When TbCu4Au in F-43m is calculated with r2SCAN meta-GGA, the rigidity modulus is 43.8 GPa, the Young's modulus E is 118 GPa, the Poisson's ratio ν is 0.35, the mass density is 11.5 g/cm3, the hydrostatic bulk modulus is 133 GPa and the AU is 0.03.
We ran r2SCAN meta-GGA on YLiS2 in I4_1/amd, no. 141 and found that its lowest ω_opt(Γ) (< 0 if imaginary) is 108.3 cm⁻¹.